First-principles data

[r2SCAN] FeSbS₂Te₂ [P-6m2] (remark: another spin order may be lower): net moment per formula unit = 1.90 μB
[r2SCAN] Sc-V-Al compound Sc₂VAl₃ [R-3m]: net moment per formula unit = 0.00 μB